When Ba2Sc2O5 (space group P4/mmm) (at 9 GPa) is calculated with LDA, the lowest zone-center optical phonon frequency (negative if imaginary) is 97.14 cm⁻¹.